When electrons in HfTi2Pd4Sb4 (I-42m) is calculated with r²SCAN + spin-orbit coupling (remark: The undoped crystal's own electrons and holes change the coefficient by 10 μV/K or more up to 10¹⁸ per cm³ at 600 K and up to 10¹⁹ at 900 K, and the second set's often at heavier doping and lower temperature too. Those values, of which some even have their sign reversed, hang on the gap, and on giving electrons and holes the same relaxation time), the thermopower S with 1e+18 carriers/cm³ at 600 K is -597 μV K⁻¹, the thermopower S with 1e+19 carriers/cm³ at 600 K is -529 μV K⁻¹, the thermopower S with 1e+20 carriers/cm³ at 600 K is -335 μV K⁻¹ and the thermopower S with 1e+21 carriers/cm³ at 600 K is -153 μV K⁻¹.
We ran r²SCAN + spin-orbit coupling on valence-band holes in YRbS₂ (R3̄m) and found that its thermopower S with 1e+18 carriers/cm³ at 600 K is 655 μV K⁻¹, its thermopower S with 1e+19 carriers/cm³ at 600 K is 458 μV K⁻¹, its thermopower S with 1e+20 carriers/cm³ at 600 K is 268 μV K⁻¹ and its thermopower S with 1e+21 carriers/cm³ at 600 K is 114 μV K⁻¹.
We ran r²SCAN + spin-orbit coupling on mobile electrons in SnCdP₂ chalcopyrite and found that its thermopower S with 1e+18 carriers/cm³ at 600 K is -270 μV K⁻¹ and its thermopower S with 1e+19 carriers/cm³ at 600 K is -111 μV K⁻¹.
We ran r²SCAN + spin-orbit coupling on valence-band holes in dolomite-type BaSnB₂O₆ (remark: The holes are so heavy that they may hop rather than move in bands, which the calculation assumes) and found that its thermopower S with 1e+18 carriers/cm³ at 600 K is 843 μV K⁻¹, its thermopower S with 1e+19 carriers/cm³ at 600 K is 645 μV K⁻¹, its thermopower S with 1e+20 carriers/cm³ at 600 K is 446 μV K⁻¹ and its thermopower S with 1e+21 carriers/cm³ at 600 K is 247 μV K⁻¹.